Cd5ZnSe2S2Te2 (Cm, No. 8); DFT-PBEsol; conventional cell volume 666.8 Å³; number of formula units Z 2; volume per atom 27.78 Å³
Ta4C3Si (Pmm2, No. 25); MS-PBEl; conventional cell volume 103.1 Å³; number of atoms in the cell 8
MgLu3Rh3Cu2 (Amm2, No. 38); DFT (r2SCAN); conventional cell volume (Z = 2) 322.1 Å³
CoPt3 (Pm-3m); EAM (force field); conventional cell volume (4 atoms) 55.80 Å³; volume per atom 13.95 Å³
AgZnBSe3 (Pc); r2SCAN+rVV10; conventional cell volume 966.7 Å³; number of formula units Z 8; volume per atom 20.14 Å³
In2ZrBr6 (Fm-3m, No. 225); HSEsol; conventional cell volume (36 atoms) 1127 Å³
Cu2AlBS4 (Aem2); DFT (r2SCAN); conventional cell volume (32 atoms) 519.5 Å³
CaMgAsI (Pmm2, No. 25); PET-OMat-S (machine-learned potential); conventional cell volume (4 atoms) 149.5 Å³
Hg3SSe2 (P3m1, No. 156); SOGGA; conventional cell volume 329.7 Å³; number of formula units Z 2
Ba4YCuW2O12 (R-3m, No. 166); DFT (r2SCAN); conventional cell volume (hexagonal axes) 864.0 Å³; number of atoms in the cell 60; volume per atom 14.40 Å³
CuAu-ordered Ga2SbAs (P-4m2, No. 115); PET-OMAD-S+D3(BJ) (machine-learned potential); conventional cell volume 98.61 Å³; number of formula units Z 1
Pb2Si5C (Cmm2, No. 35); PET-OMat-S (machine-learned potential); conventional cell volume (Z = 2) 351.4 Å³; volume per atom 21.96 Å³
YVO4 (Cmcm, No. 63); DFT (r2SCAN); conventional cell volume 357.8 Å³; number of formula units Z 4
CsRbCr2F6 (I422, No. 97); r2SCAN+U; conventional cell volume 321.8 Å³; number of formula units Z 2
rock-salt GaTe (Fm-3m); rev-vdW-DF2; conventional cell volume 203.7 Å³; number of formula units Z 4; volume per atom 25.47 Å³
spinel Ge3N4; PET-OMat-S (machine-learned potential); conventional cell volume (56 atoms) 573.2 Å³
CsCaN3O6 (R3, No. 146); hybrid DFT (HSE06); conventional cell volume (hexagonal axes, 33 atoms) 527.3 Å³; volume per atom 15.98 Å³
CaCdSn2 (Amm2, No. 38); DFT-PBEsol; conventional cell volume 218.2 Å³; number of formula units Z 2
KIrSe2 (R3m, No. 160); DFT-PBEsol; conventional cell volume (hexagonal axes, Z = 3) 270.4 Å³
Ag2Ga6Al (P-6m2, No. 187); DFT (r2SCAN); conventional cell volume (9 atoms) 156.6 Å³
ε-W2C; hybrid DFT (HSE06); conventional cell volume (9 atoms) 111.0 Å³
BaSr4Ca11O16 (I4/mmm, No. 139); r2SCAN0; conventional cell volume 960.6 Å³; number of formula units Z 2
Sr4Au6GaSi (Fmm2); DFT (r2SCAN); conventional cell volume 1194 Å³; number of formula units Z 4
K2Mo2O7 (C2/c, No. 15); hybrid DFT (HSE06); conventional cell volume 829.0 Å³; number of atoms in the cell 44